Calculated properties

Compound & Symmetry & Theory & Remark & Result \\
\hline
rock-salt TaC & Fm-3m, no. 225 & PBE & - & unit-cell volume 89.60 Å³; number of formula units Z 4; volume per atom 11.20 Å³ \\
hexagonal DyLaRu6B3C & P-6m2, no. 187 & MACE-MPA-0 (machine-learned potential) & - & unit-cell volume (12 atoms) 161.5 Å³ \\
monoclinic Sc6P3TeSe2 & C2/m, no. 12 & PBEsol & - & unit-cell volume 471.7 Å³; number of formula units Z 2 \\
monoclinic Bi3SbS2Te2Se2 & Cm, no. 8 & optB88-vdW & - & unit-cell volume 622.4 Å³; number of formula units Z 2 \\
trigonal Ba3CdSi2O8 & P-3m1, no. 164 & r2SCAN & - & unit-cell volume 210.6 Å³; number of atoms in the cell 14; volume per atom 15.04 Å³ \\
β-HfB2O5 & - & PBE+D3 & - & unit-cell volume (Z = 4) 274.2 Å³; volume per atom 8.570 Å³ \\
tetragonal uranium platinum copper silicide (U2PtCu3Si4) & P-4m2, no. 115 & r2SCAN & - & unit-cell volume (10 atoms) 162.5 Å³; volume per atom 16.25 Å³ \\
trigonal Mn2GeTaSe6 & P3, no. 143 & r2SCAN+rVV10 & - & unit-cell volume (Z = 2) 453.2 Å³ \\
trigonal lanthanum cobalt aluminum oxide (LaCo2AlO5) & P3, no. 143 & r2SCAN+U & - & unit-cell volume (54 atoms) 615.1 Å³ \\
tetragonal calcium scandium platinum phosphide (Ca2ScPt7P3) & I-4m2, no. 119 & r2SCAN & - & unit-cell volume 443.0 Å³; number of atoms in the cell 26; volume per atom 17.04 Å³ \\
orthorhombic yttrium cobalt carbide (Y2CoC) & Immm, no. 71 & r2SCAN+rVV10 & - & unit-cell volume (Z = 2) 162.0 Å³; volume per atom 20.25 Å³ \\
SrHg2Ge2 & I4/mmm & r2SCAN & - & unit-cell volume 246.0 Å³; number of formula units Z 2 \\
Sn2O3 & P21/c & r2SCAN+rVV10 & - & unit-cell volume 297.4 Å³; number of atoms in the cell 20; volume per atom 14.87 Å³ \\
monoclinic BaSn(PO4)2 & C2/m, no. 12 & r2SCAN & - & unit-cell volume 340.8 Å³; number of formula units Z 2 \\
cubic Al-Fe compound Al3Fe & Pm-3m, no. 221 & MACE-MPA-0 (machine-learned potential) & - & unit-cell volume (Z = 1) 55.90 Å³ \\
Be2CuScTe4 & I-42m & PBEsol & - & unit-cell volume (16 atoms) 410.3 Å³ \\
orthorhombic RbKMg6Cd2P6 & Fmm2, no. 42 & r2SCAN & - & unit-cell volume 1550 Å³; number of atoms in the cell 64; volume per atom 24.22 Å³ \\
cubic yttrium iron nickel oxide (YFeNi4O8) & F-43m, no. 216 & PBE & - & unit-cell volume (56 atoms) 610.1 Å³ \\
face-centered cubic Mo & - & PBE & - & unit-cell volume (4 atoms) 64.38 Å³; volume per atom 16.09 Å³ \\
TiWCr2C2 & P4mm & PBEsol & - & unit-cell volume 63.93 Å³; number of atoms in the cell 6; volume per atom 10.65 Å³ \\
orthorhombic cobalt manganese oxide (Co2Mn3O8) & Pmn21, no. 31 & r2SCAN & - & unit-cell volume 257.9 Å³; number of formula units Z 2 \\
tetragonal Gd-Mg-Rh compound GdMg4Rh5 & P4/m, no. 83 & r2SCAN & - & unit-cell volume (10 atoms) 158.5 Å³; volume per atom 15.85 Å³ \\
triclinic lutetium molybdenum oxide (LuMoO3) & P-1, no. 2 & r2SCAN & - & unit-cell volume 247.0 Å³; number of atoms in the cell 20 \\
trigonal PtSeTe & P3m1, no. 156 & MACE-MPA-0 (machine-learned potential) & doubtful: it relaxed to a cell whose proportions differ from the given one's by over 8% & unit-cell volume 71.67 Å³; number of atoms in the cell 3; volume per atom 23.89 Å³ \\
Bi2S3 & P63mc & r2SCAN+rVV10 & - & unit-cell volume (Z = 2) 262.1 Å³ \\
orthorhombic Fe-Co-Ni compound FeCo3Ni2 & Cmmm, no. 65 & r2SCAN & - & unit-cell volume 130.5 Å³; number of formula units Z 2; volume per atom 10.88 Å³ \\
orthorhombic VNO2Cl6 & Cmmm, no. 65 & rev-vdW-DF2 & - & unit-cell volume 423.4 Å³; number of formula units Z 2 \\
orthorhombic magnesium cadmium zinc selenide (MgCd2ZnSe4) & Imm2, no. 44 & PBE+D3(BJ) & - & unit-cell volume 863.9 Å³; number of atoms in the cell 32; volume per atom 27.00 Å³ \\
trigonal Pt3S4Se2 & P3m1, no. 156 & rev-vdW-DF2 & - & unit-cell volume 172.8 Å³; number of atoms in the cell 9 \\
D023 ZrAl3 & I4/mmm & revPBE+D3 & - & unit-cell volume 264.3 Å³; number of atoms in the cell 16 \\
CsCl-type YAu & - & PET-MAD-S 1.6 (machine-learned potential) & - & unit-cell volume 46.61 Å³; number of formula units Z 1 \\
orthorhombic Hf2Sb3Te & Pnnm, no. 58 & r2SCAN+rVV10 & - & unit-cell volume (24 atoms) 582.0 Å³; volume per atom 24.25 Å³ \\